r²SCAN gives LaRhSn in No. 189 a formation energy of -0.9 eV per atom. r²SCAN gives ZnIn$_5$ in No. 65 a density of states N(E) averaged over approximately E$_F$ ± 0.2 eV of 0.393 states/eV per atom. r2SCAN with HSE06 band edges predicts that a film of ScPt on 4H-SiC(000$\bar{1}$) (remark: this method failed its lab check) has an n-SBH of 1.66 eV and a p-SBH of 1.47 eV. r²SCAN gives TiFeRhAl in No. 216 an E above hull of 0.0 meV/atom, a cohesive energy per atom of 5.32 eV per atom and a mass density of 7.46 g/cm^3. BLYP gives CaAg2Sn3 in P6/mmm (on the lattice of BaAg2Sn3) a lowest zone-centre optic mode frequency (negative when imaginary) of -43.87 1/cm. r²SCAN gives La$_3$Mg$_2$Au$_3$In in No. 38 a C$_{abs}$/V of a small sphere in water (400–700 nm) of 22 μm²/μm³ and a C$_{abs}$/V of a small sphere in water (700–1350 nm) of 5.0 μm²/μm³. PET-OMAD-S+D3(BJ) (machine-learned potential) predicts that Na$_2$ZnSnS$_4$ in No. 121 has a C$_{11}$ of 46.86 GPa, a C$_{12}$ of 46.76 GPa, a C$_{13}$ of 33.93 GPa, a C$_{33}$ of 77.38 GPa and a C$_{44}$ of -3.54 GPa. PBEsol gives Y$_2$LaCu in No. 99 a lowest zone-centre optic mode frequency (negative when imaginary) of 70.32 1/cm.